Computed values

According to r2SCAN meta-GGA, Y2InSe in #194 has a magnetization M of 0.00 μB per atom.